AuP [I4/mmm] | DFT (r2SCAN) | unit cell volume: 415.2 Å³ | number of atoms in the cell: 16 | volume per atom: 25.95 Å³
Ca2ScO3 [Immm] | DFT (r2SCAN) | unit cell volume (12 atoms): 151.6 Å³
P4O7S [Pmc21] | r2SCAN+rVV10 | cell volume V (Z = 2): 334.8 Å³
In6PuO12 [R-3] | DFT (r2SCAN) | unit-cell volume (hexagonal axes): 725.6 Å³ | number of formula units Z: 3 | volume per atom: 12.73 Å³